First-principles data

the RPA on a second structure type (on r²SCAN's orbitals) run on hexagonal RbHgAs (space group P63/mmc, hexagonal) finished: relative total energy of the half-Heusler polymorph in the random-phase approximation = 352 meV per atom, absolute value of the energy difference ΔE with respect to the half-Heusler (C1_b) polymorph in the random-phase approximation = 352 meV per atom
r²SCAN run on orthorhombic FrV2S4 (space group Pnnm, orthorhombic) finished: convex hull distance ΔE_hull = 94 meV per atom, mass density = 4.53 g/cm^3, formation energy with SOC = -1.176 eV/atom
r²SCAN run on LaMgRhGe2 (space group I-4m2) finished: mean La Bader volume = 22.2 Å³, mean Mg Bader volume = 5.8 Å³, mean Rh Bader volume = 23.7 Å³, mean Ge Bader volume = 23.7 Å³
r²SCAN run on orthorhombic Y3Ru3Ga8 (space group Immm, orthorhombic) finished: occupation n_4p per Ga atom = 2.1, occupied Ga 4p band center relative to the Fermi level = -3.28 eV
HSE06 + spin-orbit coupling run on orthorhombic PdSe2 finished: hole effective mass along the heaviest direction = 3.0 m₀, mh* (DOS) = 1.2 m₀, valence band effective density of states Nv at 300 K = 3.4e+19 cm⁻³
r²SCAN+rVV10 with HSE06 band edges run on orthorhombic La2TiO5(010) contacted by tetragonal TiAl(110) (remark: this method failed a lab check: a barrier's change between two metals on one substrate) finished: n-type barrier height = 0.77 eV, p-type barrier height = 4.32 eV
r²SCAN run on tetragonal NbVRh6 (space group P4/mmm, tetragonal) finished: Fermi-level density of states = 0.51 per eV per atom
r²SCAN run on monoclinic Ta3Fe (space group P21/m, monoclinic) finished: volume = 16 Å³ per atom
r²SCAN run on hexagonal ScCd3 (space group P63/mmc, hexagonal) finished: phonon energy at which the cumulative resistivity at 77 K reaches 50% of its total = 10 meV
HSE run on monoclinic In2Al4AsP3Sb2 (space group C2, monoclinic) finished: calculated minimum vertical band gap = 1.223 eV
r²SCAN+rVV10 run on amorphous Sn8Te85S7 (remark: a learned potential made the glass; this method failed its lab check; its conductivities tend to be low) finished: Allen-Feldman thermal conductivity at 300 K = 0.147 W/m·K, thermal diffusivity D at T = 300 K = 0.128 mm²/s
r²SCAN+rVV10 shifted to the HSE06 gap run on monoclinic K6H2ICl3 (space group C2/m, monoclinic) finished: energy at which direct absorption first reaches 1 per micrometre = 5.04 eV, calculated energy difference ΔE (absorption onset minus band gap) = 0.35 eV, energy at which direct absorption first reaches 10 per micrometre = 5.13 eV, α at 589 nm (direct transitions only) = 0.00 per μm, η_max of an ideal 0.5 μm thick solar cell (direct transitions only) = 0.0 %